Computed values

r²SCAN predicts that YZnGa (P6_3/mmc, #194) has a closest Zn–Ga contact distance of 2.51 angstrom and a closest Y–Zn contact distance of 3.11 angstrom.
r²SCAN gives Ti12In3Bi (Pmmm) a distance between nearest titanium atoms of 2.60 angstrom, a closest Ti–In contact distance of 2.93 angstrom and a closest Ti–Bi contact distance of 2.97 angstrom.
r²SCAN gives Cu4O(PO4)2 (P-1, #2) a closest P–O contact distance of 1.52 angstrom and a closest Cu–O contact distance of 1.90 angstrom.
r²SCAN+rVV10 predicts that Ce2SI2 (R-3m, #166) has a closest Ce–S contact distance of 2.87 angstrom and a closest Ce–I contact distance of 3.23 angstrom.
r²SCAN predicts that Sr2Mg2Ga (C2/c, #15) has a closest Mg–Ga contact distance of 2.88 angstrom and a closest Sr–Ga contact distance of 3.40 angstrom.
r²SCAN gives ScMgPd (P-62m) a closest Mg–Pd contact distance of 2.65 angstrom and a closest Sc–Pd contact distance of 2.90 angstrom.
r²SCAN gives Sc2Co5Zn5 (Pmmm, #47) a distance between nearest cobalt atoms of 2.41 angstrom, a closest Co–Zn contact distance of 2.46 angstrom and a closest Sc–Zn contact distance of 2.78 angstrom.
r²SCAN predicts that Pb2ScSbO6 (C2/c) has a closest Sb–O contact distance of 1.98 angstrom, a closest Sc–O contact distance of 2.08 angstrom and a closest Pb–O contact distance of 2.53 angstrom.
r²SCAN predicts that CaMgCu2Ge2 (P-3m1) has a closest Cu–Ge contact distance of 2.44 angstrom, a closest Mg–Cu contact distance of 2.74 angstrom and a closest Ca–Ge contact distance of 3.10 angstrom.
r²SCAN+rVV10 predicts that Rb2InSbI6 (R3, #146) has a closest Sb–I contact distance of 3.03 angstrom, a closest In–I contact distance of 3.20 angstrom and a closest Rb–I contact distance of 3.71 angstrom.
r²SCAN predicts that ScNbGaC (P-6m2, #187) has a closest Nb–C contact distance of 2.18 angstrom, a closest Sc–C contact distance of 2.26 angstrom, a closest Nb–Ga contact distance of 2.85 angstrom and a closest Sc–Ga contact distance of 3.00 angstrom.
r²SCAN predicts that Na5TlSn3 (P21/c) has a distance between nearest tin atoms of 2.91 angstrom, a closest Tl–Sn contact distance of 3.12 angstrom, a closest Na–Sn contact distance of 3.13 angstrom and a closest Na–Tl contact distance of 3.18 angstrom.
r²SCAN+rVV10 gives C13H18N6O (P-1, #2) a closest H–O contact distance of 0.99 angstrom, a closest C–H contact distance of 1.08 angstrom and a closest C–N contact distance of 1.27 angstrom.
r²SCAN+rVV10 predicts that C16H15N3O5 (P-1, #2) has a closest H–N contact distance of 1.02 angstrom, a closest C–H contact distance of 1.08 angstrom, a closest C–N contact distance of 1.17 angstrom, a closest C–O contact distance of 1.22 angstrom, a closest O–N contact distance of 1.23 angstrom and a distance between nearest carbon atoms of 1.35 angstrom.
r²SCAN+rVV10 gives CsLiUTe3 (Cmcm, #63) a closest Li–Te contact distance of 2.74 angstrom, a closest U–Te contact distance of 3.07 angstrom and a closest Cs–Te contact distance of 3.81 angstrom.
r²SCAN predicts that LaScO2S (P4mm) has a closest Sc–O contact distance of 2.08 angstrom, a closest La–O contact distance of 2.43 angstrom and a closest Sc–S contact distance of 2.50 angstrom.
r²SCAN gives Ca2Ni3Ga9 (C2/c, #15) a closest Ni–Ga contact distance of 2.52 angstrom and a closest Ca–Ga contact distance of 2.97 angstrom.
r²SCAN predicts that LaMgGa2Al (I-4m2, #119) has a distance between nearest gallium atoms of 2.50 angstrom, a closest Ga–Al contact distance of 2.68 angstrom, a closest Mg–Ga contact distance of 2.68 angstrom and a closest La–Ga contact distance of 3.33 angstrom.
r²SCAN gives EuPdSi3 (I4mm, #107) a closest Pd–Si contact distance of 2.42 angstrom and a closest Eu–Si contact distance of 3.17 angstrom.
r²SCAN+rVV10 predicts that C30H36B2O4 (P-1) has a closest C–H contact distance of 1.08 angstrom, a closest C–O contact distance of 1.37 angstrom, a distance between nearest carbon atoms of 1.38 angstrom and a closest B–O contact distance of 1.39 angstrom.
r²SCAN+rVV10 gives Nb3MoSeS7 (R3m) a closest Mo–S contact distance of 2.43 angstrom, a closest Nb–S contact distance of 2.47 angstrom and a closest Mo–Se contact distance of 2.54 angstrom.
r²SCAN+rVV10 predicts that UGeSe4 (P2/m, #10) has a closest U–Se contact distance of 2.62 angstrom and a closest Ge–Se contact distance of 2.76 angstrom.
r²SCAN predicts that Ni2GaSeS2 (P1) has a closest Ni–S contact distance of 2.19 angstrom, a closest Ga–S contact distance of 2.27 angstrom and a closest Ni–Se contact distance of 2.40 angstrom.
r²SCAN gives Ca2IrPdN (P4/mmm) a closest Ir–N contact distance of 1.86 angstrom, a closest Ca–N contact distance of 2.50 angstrom and a closest Ca–Pd contact distance of 3.12 angstrom.